magnesium tin oxide (Mg6SnO8) [Fm-3m], at 300 kelvin by r²SCAN => lattice component of thermal conductivity (κl) 11 W/m·K, κL (isotopically pure) 12 W/m·K, lattice thermal conductivity of a polycrystal with 100 nm grains 7.1 W/m·K, lattice thermal diffusivity 3.8 mm²/s, volumetric heat capacity at constant volume 3.01 MJ/(m³ K), heat-capacity-weighted anharmonic linewidth-to-frequency ratio in percent 1.6
CaC18 [P-62m] by r2SCAN+rVV10 => spectral position of the reflectivity minimum 460 nm, R_min at the reflectivity dip 14 %
amorphous 64.2SiO2-23.5La2O3-12.3CaO (mol%) by r²SCAN (remark: a learned potential made the glass) => static dielectric constant 12.8
AgBC4N4 [P-43m], Cr substituting for B, 1 in 4 by HSE06 (remark: doubtful: it includes the strain energy of another functional's geometry) => substitution energy 3.5 eV
intermetallic SrEuCd2Pb2 [P3m1] by r²SCAN => abs(m_spin) on Eu (SOC) 6.90 μ_B
intermetallic DyCu4In [F-43m], holes by r2SCAN+SOC (remark: The undoped crystal's own electrons and holes change the coefficient by 10 μV/K or more up to 10²¹ per cm³ at 300 K, up to 10²¹ at 600 K and up to 10²¹ at 900 K, and the second set's often at heavier doping and lower temperature too. Those values hang on the overlap, and on giving electrons and holes the same relaxation time. r2SCAN can close a real gap. In the DFT code and without spin-orbit coupling, HSE06 gives these bands no gap) => S at carrier concentration 1e+18 cm⁻³ and T = 900 K 10 μV K⁻¹, S at carrier concentration 1e+19 cm⁻³ and T = 900 K 12 μV K⁻¹, S at carrier concentration 1e+20 cm⁻³ and T = 900 K 34 μV K⁻¹, S at carrier concentration 1e+21 cm⁻³ and T = 900 K 117 μV K⁻¹
intermetallic Y6PtIn2 [P-62m], hafnium-for-yttrium substitution (14-fold site), 1 of 18 replaced by HSE06 => density of states within about 0.4 eV of the Fermi energy 0.942 states/eV per atom
CdGa4As4S [R3m], electrons by HSE06+SOC => S at carrier concentration 1e+18 cm⁻³ and T = 600 K -258 μV K⁻¹, S at carrier concentration 1e+19 cm⁻³ and T = 600 K -103 μV K⁻¹